formula & space group & theory & result \\
\hline
hexagonal tripotassium antimonide & - & r2SCAN+rVV10 & unit cell volume (Z = 2) 336.1 Å³; volume per atom 42.01 Å³ \\
SrFe$_2$O$_4$ & P2$_1$/m & r2SCAN+U & unit-cell volume (Z = 2) 175.4 Å³; volume per atom 12.53 Å³ \\
Nb$_4$TaW & P2/m & TM & conventional cell volume (Z = 1) 104.5 Å³ \\
Ba$_3$SrBi$_2$ & Immm & optB88-vdW & unit cell volume 543.0 Å³; number of formula units Z 2 \\
W$_2$S$_5$ & P1 & r2SCAN+rVV10 & unit cell volume 1116 Å³; number of formula units Z 8 \\
Fe4Al3 & I4/mmm & MEAM (force field) & conventional cell volume 175.4 Å³; number of atoms in the cell 14 \\
magnesium tin nitride & P3m1 & r2SCAN+rVV10 & unit cell volume (Z = 1) 55.79 Å³; volume per atom 13.95 Å³ \\
Lu$_2$Mo$_4$O$_{15}$ & P2$_1$/c & r²SCAN & unit cell volume (42 atoms) 646.8 Å³ \\
RhAg$_2$F$_8$ & C2/m & SevenNet-0 (machine-learned potential) & unit cell volume (Z = 2) 335.4 Å³ \\
PtIn2 & Fm-3m & MS-PBEl & unit-cell volume (12 atoms) 261.3 Å³; volume per atom 21.78 Å³ \\
Pb4SSeTe2 & Cmmm & HSE & unit cell volume (16 atoms) 503.9 Å³; volume per atom 31.50 Å³ \\
wurtzite gallium monoarsenide & P6$_3$mc & GFN1-xTB (tight binding) & unit cell volume 96.25 Å³; number of formula units Z 2 \\